Task: estimate the HSE06 hybrid DFT result for Mn2Pd3Ge [P-3m1, trigonal] (at 6 GPa).
Answer: volume 14.6 Å³/atom

Q: What does r2SCAN meta-GGA give for Ca2Pt4ZnGa3 [P-4m2, tetragonal]?
A: The energy of formation is -0.93 eV/atom.